* (001) As1 Rh2 Sb1 surface [No. 14], 5.8 Å thick: PBEsol DOS near E_F (about ±0.2 eV) 0.735 states/eV per atom
* La2NiZn [Amm2]: HSE06 DOS near E_F (about ±0.2 eV) 0.717 states/eV per atom, average band velocity magnitude at E_F 2.551 10⁵ m/s
* Co2 Ni2 Sn1 U1 [No. 44]: PBEsol (remark: doubtful: the average over energy may be far from the value at the Fermi level itself, and can even change the other way) DOS near E_F (about ±0.2 eV) 1.177 states/eV per atom
* Ag1 Cu1 Pt1 [No. 129], same cell size and shape as CoPtCu: LDA DOS near E_F (about ±0.2 eV) 0.348 states/eV per atom
* MnS2 [R-3m], +2.4% biaxial strain in the (0001) plane: rVV10 DOS near E_F (about ±0.2 eV) 0.233 states/eV per atom, average band velocity magnitude at E_F 1.936 10⁵ m/s, spin polarization around the Fermi energy -56.72 %, highest spin moment of any atom 2.916 μB, ΔE vs. the undeformed cell 7.820 meV atom⁻¹, average of the two in-plane principal stresses (tension taken as positive) 2.735 GPa; vs expt.: unstrained MnS2 (pyrite, Pa-3): ordered moment 5 μB (for Mn)
* cubic perovskite BaRuO3 [Pm-3m]: HSE06 (remark: doubtful) DOS near E_F (about ±0.2 eV) 0.191 states/eV per atom, highest spin moment of any atom 1.164 μB
* BaMg3 [P63/mmc], (0001) surface, 5.4 Å film: PBEsol (remark: doubtful) DOS near E_F (about ±0.2 eV) 0.731 states/eV per atom
* Ge1 Pt4 Si2 Sn1 Sr2 [No. 115], at a pressure of 16 GPa: PBEsol DOS near E_F (about ±0.2 eV) 0.401 states/eV per atom